PET-OMat-S (machine-learned potential) gives MoCo3 in P-6m2, #187 a unit cell volume (Z = 1) of 48.46 Å³.
r²SCANh gives CuRhO(PO4) in C2/c, #15 a unit cell volume (Z = 4) of 344.0 Å³.
SCAN predicts that zirconium monosilicide (ZrSi) in Fm-3m, #225 has a volume of the conventional unit cell (Z = 4) of 156.5 Å³ and a volume per atom of 19.57 Å³.
r2SCAN meta-GGA predicts that RhRu2O6 in P42/mnm has a unit cell volume (18 atoms) of 187.6 Å³ and a volume per atom of 10.42 Å³.
MACE-MPA-0 (machine-learned potential) predicts that W2Mo2Ge3Si5 in Pm, #6 has a cell volume (12 atoms) of 170.5 Å³.
r²SCAN+rVV10 gives barium lead oxide (BaPbO3) in C2/m, #12 a unit cell volume of 349.0 Å³ and a number of formula units Z of 4.
r2SCAN meta-GGA gives Al5C3N in P63/mmc, #194 a volume of the conventional unit cell (Z = 2) of 199.1 Å³ and a volume per atom of 11.06 Å³.
r²SCAN+D3(BJ) gives Sn5PbAs6 in Cm, #8 a conventional cell volume of 673.2 Å³ and a number of atoms in the cell of 24.
rVV10 predicts that hexagonal molybdenum(IV) telluride has a cell volume V (Z = 2) of 159.5 Å³.
r2SCAN meta-GGA predicts that MgAl2CGe in P3m1 has a unit-cell volume of 76.57 Å³ and a number of atoms in the cell of 5.
HSE06 hybrid DFT gives RuSn2 in I4/mcm a unit cell volume of 231.1 Å³, a number of atoms in the cell of 12 and a volume per atom of 19.26 Å³.
HSE06 hybrid DFT predicts that LiCu7Mo3O16(ClO4) in Pm, #6 has a unit cell volume of 431.7 Å³ and a number of formula units Z of 1.
MACE-MPA-0 (machine-learned potential) gives K2AgAuTe2 in P-6m2 a conventional cell volume (Z = 1) of 200.5 Å³ and a volume per atom of 33.42 Å³.
DFT (PBEsol) gives ordered Ge0.25Si0.75 in P-4m2, #115 a unit cell volume of 82.44 Å³ and a number of atoms in the cell of 4.
DFT (PBE) gives double perovskite cesium sodium lanthanum chloride a volume of the conventional unit cell (40 atoms) of 1395 Å³.
PET-MAD-S 1.6 (machine-learned potential) predicts that Cs2BiF6 in P-3m1, #164 has a conventional cell volume of 183.9 Å³ and a number of formula units Z of 1.